Simulation summary

When unstrained SrCl2 (Fm-3m) is measured, the band gap is 7.5 eV. Within DFT-r2SCAN, fluorite-type SrCl2 (-4.5% uniaxial deformation along [111], cell otherwise fixed) is found to have a calculated smallest direct gap of 5.975 eV.
When RhMnSb (F-43m) is measured, the saturation moment per atom is 1.21 μB (C1_b half-Heusler). Within r²SCAN+rVV10, RhMnSb [F-43m, No. 216] (remark: the magnetic order is undecided) is found to have a largest atomic moment of 3.91 μB, a magnetisation of 0.76 T, a size of the spin polarisation at Fermi level of 5 % and a lead of parallel spins over the best other order of 4 meV per magnetic atom.
Within DFT-r2SCAN, TaFeZn2O6 [R3, No. 146] is found to have a volume of 10.7 Å³/atom.
AlNiHf [Pnma, No. 62] was studied in DFT-r2SCAN, where its density equals 9.43 g/cm³, its energy above competing phases equals 51 meV/atom, its cohesive energy equals 5.49 eV/atom and its states at Fermi level equals 0.58 per eV per atom.
Within r²SCAN+rVV10, CdAg5TlSe4 [Cm, No. 8] is found to have a lowest optical vibration of 31 cm⁻¹, a highest vibration at Γ, with the longitudinal shift of 213 cm⁻¹ and a frequency of Tl in step with its own copies of 40 cm⁻¹.
Ga2Ir3Fe3 [P4/nmm, No. 129] was studied in DFT-r2SCAN, where its largest atomic moment equals 3.41 μB, its magnetisation equals 1.09 T, its size of the spin polarisation at Fermi level equals 10 % and its lead of parallel spins over the best other order equals 31 meV per magnetic atom.
Within DFT-PBE, CeB3C [P4/mbm, No. 127] is found to have an energy of formation of -0.41 eV/atom.
Within DFT-r2SCAN, AlSrSbTe4 [P2_1/c, No. 14] is found to have a calculated band gap of 1.55 eV.
Be2CaP2 [P-3m1, No. 164] was studied in HSE06@PBE, where its calculated band gap equals 1.46 eV.
In experiments on MnO2 (rutile, P42/mnm), the density is 5.026 g/cm³. Within r²SCAN+U, γ-MnO2 [C2/m] is found to have a density of 4.97 g/cm³.
YScGaN3 [P3m1] was studied in PET-OMat-S+D3(BJ) (machine-learned potential), where its energy of formation equals -1.34 eV/atom.
Within DFT-r2SCAN, monoclinic WCdSr2O6 is found to have a density of 6.90 g/cm³, an energy above competing phases of -14 meV/atom and a cohesive energy of 5.60 eV/atom.
Within DFT-r2SCAN, Au2P3 [C2/m, No. 12] is found to have a density of 8.42 g/cm³, a cohesive energy of 3.57 eV/atom and a states at Fermi level of 0.02 per eV per atom.
Within DFT-PBEsol, CdZnSe2 [P-4m2] is found to have a bulk modulus of 59 GPa.
BiAgMg [F-43m, No. 216] was studied in PET-OMAD-S (machine-learned potential), where its Poisson's ratio (Hill average) equals 0.375, its longitudinal speed of sound in a polycrystal equals 3.051 km/s, its transverse speed of sound in a polycrystal equals 1.366 km/s and its elastic Debye temperature equals 158.3 K.
NbScMg2O6 [R3, No. 146] was studied in r²SCANh, where its calculated least direct gap equals 5.33 eV, its density equals 4.31 g/cm³ and its energy above competing phases equals 21 meV/atom.
CaSiF6 [Fm-3m, No. 225] was studied in G0W0 from r²SCAN, before the exciton, where its calculated band gap by G0W0, before the exciton equals 12.73 eV.
Within phonons alone in PBEsol, at 300 K, Hf3NaN4 [R-3m, No. 166] is found to have a mean free path of electrons at 300 K of 2.4 nm.
SnK2As2 [Ibam, No. 72] was studied in DFT-HSE06, where its calculated least direct gap equals 1.87 eV.
Cd3SCl4 [P-3m1] was studied in PBE+D3, where its energy of formation equals -1.05 eV/atom.
CsPbF3 [R3c] was studied in r²SCAN with spin-orbit coupling, where its Rashba coefficient of the conduction edge in r2SCAN equals 1.53 eV Å, its share of the conduction edge's spins on one axis in r2SCAN equals 50 %, its overall share of the conduction edge's spins on one axis in r2SCAN equals 50 % and its valley splitting of the valence edge in r2SCAN equals 0.000 meV.
In experiments on Pd (Fm-3m), the plasma energy is 6.5 eV (crystalline, Drude fit). fcc Pd was studied in DFT-PBE, where its density of states within about 0.2 eV of the Fermi level equals 2.102 states/eV per atom, its mean Fermi velocity equals 2.933 10⁵ m/s, its Drude plasma energy (mean over directions) equals 7.411 eV and its resistivity times mean free path, ρλ (mean over directions) equals 4.157 10⁻¹⁶ Ω m².
Within VASP (PBEsol with hybrid band edges), 10^20.7 cm⁻³ Zn-doped CuGaSe2 from growth at 950 °C, Cu share 1 and anion share 1 is found to have a log10 of the holes per cm³ of 18.51, an acceptor level of 0.0408 eV, a log10 of the compensating charge per cm³ of 20.64 and a supersaturation of -0.318 eV.
Within DFT-PBE, AgCo2Mo [P4/mmm, No. 123] is found to have a volume of 13.4 Å³/atom.
Within DFT-PBE, A15 V3Sb [Pm-3n, No. 223] is found to have a lowest optical phonon at the zone centre (negative if imaginary) of 104.0 cm⁻¹.
Within PET-OMAD-S (machine-learned potential), SnNi4Hf4Ge3 [P-43m, No. 215] is found to have a bulk modulus of 140 GPa.
Within DFT-HSE06, ReSiO4 [I4_1md, No. 109] is found to have a calculated least direct gap of 1.86 eV.
RaGeTeO6 [P312, No. 149] (temperature: 300) was studied in Boltzmann equation in PET-MAD (on a structure that the potential relaxed and DFT didn't), where its mean lattice thermal conductivity at 300 K by the Boltzmann equation in a learned potential equals 7.20 W/(m K), its lattice thermal conductivity in its best direction at 300 K by the Boltzmann equation in a learned potential equals 8.80 W/(m K), its lattice thermal conductivity in its worst direction at 300 K by the Boltzmann equation in a learned potential equals 4.00 W/(m K), its ratio of the best direction's lattice thermal conductivity to the worst's at 300 K by the Boltzmann equation in a learned potential equals 2.22, its mean lattice thermal conductivity with one isotope of each element at 300 K by the Boltzmann equation in a learned potential equals 7.30 W/(m K) and its mean width of the phonons, as a share of their frequency, at 300 K by the Boltzmann equation in a learned potential equals 1.2 %.
Tl2Se3Cl2 [P2, No. 3] was studied in G0W0 from r²SCAN (with r²SCAN's spin-orbit coupling added), where its calculated least direct gap by G0W0 with spin-orbit coupling equals 2.77 eV and its calculated excess of the least direct gap over the band gap by G0W0 with spin-orbit coupling equals 0.16 eV.
SiNH [Pca2_1, No. 29] was studied in DFT-PBE, where its density equals 1.67 g/cm³, its energy above competing phases equals 0 meV/atom and its cohesive energy equals 4.65 eV/atom.
Within r²SCAN+D4, TeCl [R-3m] is found to have a volume of 29.4 Å³/atom.
Within DFT-r2SCAN, NiBaC2 [Amm2, No. 38] is found to have a net moment of 0.00 μB/atom.